Calculated properties

Boltzmann equation in PET-MAD, on a structure that the potential relaxed and DFT didn't gives ZnO [F-43m, no. 216] (temperature: 300, grain: 20) a mean lattice thermal conductivity in grains of 20 nm at 300 K by the Boltzmann equation in a learned potential of 12.72 W/(m K).